Crystal; Theory; Interface separation energy [J/m²]; Shortest nearest-neighbor distance across the interface [angstrom]; Dipole-induced potential shift at the interface [eV]
PbFCl-type BaHBr (001) on a cubic CaTe (100) substrate; r2SCAN+rVV10; 0.68; 2.90; 0.12